MACE-MPA-0 (machine-learned potential) run on AlTaO4 (space group #36) finished: unit cell volume (Z = 4) = 293.9 Å³, volume per atom = 12.25 Å³